- Be2Os2Ti (I4/mmm): r2SCAN net moment m per formula unit 0.00 Bohr magnetons
- Hf3N4 (C2/m): r2SCAN total magnetic moment 0.00 μB per formula unit
- Ta2HfTe6 (C2/m): r2SCAN+rVV10 net magnetic moment 0.64 μB per formula unit
- Al2InP3 (Imm2): r2SCANh magnetic moment 0.00 μB/formula unit
- InN (F-43m): r2SCAN magnetic moment per formula unit 0.00 μB
- TlCl2 (I41/a): r2SCAN+rVV10 magnetic moment per formula unit 0.00 μB
- FeYSi2 (Cmcm): r2SCAN net magnetic moment 0.00 μB/formula unit
- Tb2BaO4 (Pnma): r2SCAN (remark: 4f moments left out) total magnetic moment 0.00 μB/formula unit